First-principles data

We ran r²SCAN on La2Pd3ZnP4 [P-4m2] and found that its absolute value of eQV_zz/h at the zinc nucleus is 1.96 MHz and its max. NQR freq. (Zn) is 0.589 MHz.
We ran r²SCAN on tetragonal MgZnSn2 intermetallic [P4/mmm] and found that its absolute value of eQV_zz/h at the zinc nucleus is 0.154 MHz, its max. NQR freq. (Zn) is 0.046 MHz, its Vzz at the Sn nucleus is 8.97 ×10²¹ V/m² and its Sn-site field-gradient asymmetry parameter is 0.41.